First-principles data

crystal & symmetry & system & functional & result \\
\hline
Cd5PbSe4Te2 & P3m1 & - & r2SCAN & enthalpy of formation -0.6 eV atom⁻¹ \\
NaTl2InI4 & P2/m & - & r²SCAN+rVV10 & volume per atom 40 Å³ per atom \\
MgCd2S3 & Cmc21 & gap: HSE06, wavelength: 450, thickness: 500 & r²SCAN with independent particles and HSE06's gap, at 450 nm & refractive index at 450 nm (for photon energies below the direct gap) 2.39; Δn at 450 nm (for hν < direct Eg) 0.013 \\
SrRuSbO6 & P312 & at 600 K & r2SCAN & cubic-to-harmonic force ratio in percent at classical thermal displacements 20; 4ph percentage of the scattering rate of heat-carrying modes 9; percentage of lattice thermal conductivity from wave-like tunnelling 8 \\